First-principles data

| crystal | symmetry | system | theory | median mean free path of heat carriers [nm] | median group velocity v<sub>g</sub> of the heat carriers [km/s] | median heat-carrier lifetime [ps] |
|---|---|---|---|---|---|---|
| La<sub>2</sub>FeSbO<sub>7</sub> | Imma, no. 74 | temp. 300 K | r²SCAN+U | 18 | 3.0 | 5.2 |
| YCo<sub>3</sub>O<sub>6</sub> | C2/m, no. 12 | temp. 600 K | r²SCAN+U | 14 | 3.9 | 3.8 |
| BaSiN<sub>2</sub> | Cmce, no. 64 | temp. 600 K | r2SCAN | 8.4 | 2.8 | 4.0 |
| SnGe<sub>2</sub>O<sub>4</sub> | P4<sub>2</sub>/mbc, no. 135 | temp. 600 K | r2SCAN | 41 | 2.7 | 13 |